DFT results

CsInSb4 (cesium indium antimonide) (No. 15) | r²SCAN+rVV10 | magnetic moment per formula unit: 0.00 μB
Pa3Pt3Bi4 (I-43d) | r²SCAN (remark: the magnetic order is undecided) | total spin moment: 0.00 μB per formula unit
La3Ga2AlCr2O12 (No. 1) | r²SCAN | total magnetic moment: 0.00 μB per formula unit
Eu2CrMnBi4 intermetallic (No. 44) | PBE | magnetic moment: 0.29 μB/formula unit
Ba3YN3 (barium yttrium nitride) (No. 14) | r²SCAN+rVV10 | net magnetic moment: 0.00 μB/formula unit
Fe4ZnGe (iron zinc germanide) (No. 12) | r²SCAN | total magnetization per formula unit: 10.07 μ_B
K2MnCl4Br2 (I4/mmm) | r²SCAN+rVV10 (remark: another spin order may be lower) | total magnetic moment per formula unit: 3.00 μB
TlCu(CN)2 (No. 123) | HSE06 | total magnetic moment: 0.00 μB per formula unit
spinel CuTi2S4 | PBEsol | total magnetic moment per formula unit: 0.00 μB
BaSnO2 (barium tin oxide) (No. 59) | r²SCAN+rVV10 | total magnetic moment: 0.00 μB/formula unit
tantalum dioxide chloride (TaO2Cl) (No. 63) | HSE06 | magnetic moment per formula unit: 0.00 μB
MgBe2Te3 (Cmc21) | r²SCANh | magnetic moment: 0.00 μB per formula unit
Zn5SeS4 (No. 119) | HSE06 | magnetic moment: 0.00 μB/formula unit
RbMnH3 (rubidium manganese hydride) (No. 221) | PBEsol | magnetic moment: 0.00 μB per formula unit
La7B (lanthanum boride) (No. 162) | r²SCAN (remark: the magnetic order is undecided) | net magnetic moment: 0.03 μB per formula unit
LaNi12B6 (lanthanum nickel boride) (No. 36) | PBE+D3 | magnetic moment: 0.00 μB/formula unit
ZnThN2 (R-3m) | HSE06+D3 | magnetic moment: 0.00 μB/formula unit
MnFeCoAs (manganese iron cobalt arsenide) (No. 141) | r²SCAN | total spin moment: 0.00 μB per formula unit
FeCoMnNi intermetallic (No. 99) | PBE | magnetic moment per formula unit: 8.69 μB
antifluorite Li2Te (Fm-3m) | r²SCAN | magnetic moment: 0.00 μB per formula unit
Mn5Au intermetallic (No. 189) | optB88-vdW (remark: another spin order may be lower) | M_tot: 16.85 μB per formula unit
LiLaMo2O8 (C2) | r²SCAN | total magnetic moment per formula unit: 0.00 μB
Mn2FeZn intermetallic (No. 123) | r²SCAN | net moment: 9.90 μB/formula unit
Hf8Hg5C7 (R-3m) | r²SCAN+rVV10 | total magnetic moment: 0.00 μB per formula unit